DFT results

Crystal	Space group	Functional	Single-crystal elastic constant C11 [GPa]	Single-crystal elastic constant C12 [GPa]	Single-crystal elastic constant C13 [GPa]	Single-crystal elastic constant C22 [GPa]	Single-crystal elastic constant C23 [GPa]	Single-crystal elastic constant C33 [GPa]
Sr2Pd2In	C2/c	DFT (r2SCAN)	84.2	34.9	48.1	81.6	38.7	88.3